Simulation summary

PBEsol gives cubic ZnBa3O (Pm-3m, #221) a unit cell volume (5 atoms) of 154.8 Å³ and a volume per atom of 30.97 Å³.

SOGGA predicts that rhombohedral Pd3TeSe5 (R3, #146) has a volume of the conventional unit cell (hexagonal axes, 27 atoms) of 528.7 Å³ and a volume per atom of 19.58 Å³.

PBEsol predicts that LaPt5 (P6/mmm) has a unit cell volume (Z = 1) of 109.9 Å³.

r²SCAN gives trigonal Nb3TiC2P2 (P3m1, #156) a volume of the conventional unit cell (8 atoms) of 106.9 Å³ and a volume per atom of 13.37 Å³.

PBEsol predicts that LiNbO3-type SnZnO3 (R3c, #161) has a cell volume (hexagonal axes, 30 atoms) of 337.0 Å³.

vdW-DF2 predicts that phase II CsNO3 has a cell volume V of 831.1 Å³ and a number of formula units Z of 9.

r²SCAN gives orthorhombic Ru2Ca2BaO7 (Cmc21, #36) a cell volume of 614.4 Å³ and a number of atoms in the cell of 48.

r2SCAN+rVV10 gives RaIn2Te4 (I422) a volume of the unit cell of 544.5 Å³ and a number of formula units Z of 2.

r²SCAN predicts that tetragonal Ir2ScHf (P42/mmc, #131) has a unit cell volume (16 atoms) of 273.7 Å³ and a volume per atom of 17.10 Å³.

PBEsol predicts that orthorhombic TlHgYMg (Imm2, #44) has a volume of the conventional unit cell of 186.1 Å³ and a number of atoms in the cell of 8.

r²SCAN predicts that tetragonal In3AgP2Se2 (P-4m2, #115) has a cell volume of 215.2 Å³, a number of formula units Z of 1 and a volume per atom of 26.90 Å³.

r²SCAN predicts that rhombohedral LiAsSe2 (R3m, #160) has a conventional cell volume (hexagonal axes, 12 atoms) of 253.7 Å³.